Calculated properties

* tetragonal Pd12Au3Ge (#123): DFT (r2SCAN) stiffness coefficient c11 200 GPa, stiffness coefficient c12 163 GPa, stiffness coefficient c13 164 GPa, stiffness coefficient c33 208 GPa, stiffness coefficient c44 64.8 GPa, stiffness coefficient c66 56.1 GPa
* CuCr2O4 (I41/amd): r2SCAN+U stiffness coefficient c11 344 GPa, stiffness coefficient c12 152 GPa, stiffness coefficient c13 139 GPa, stiffness coefficient c33 209 GPa, stiffness coefficient c44 89.4 GPa, stiffness coefficient c66 88.8 GPa
* monoclinic Sc6As2P3Se (#12): DFT (r2SCAN) stiffness coefficient c44 88.8 GPa, stiffness coefficient c55 61.5 GPa, stiffness coefficient c66 57.9 GPa, stiffness coefficient c15 14.2 GPa, stiffness coefficient c25 -7.9 GPa, stiffness coefficient c35 -6.1 GPa
* BaZn3 (Cmcm): DFT (r2SCAN) stiffness coefficient c44 7.7 GPa, stiffness coefficient c55 31.2 GPa, stiffness coefficient c66 16.8 GPa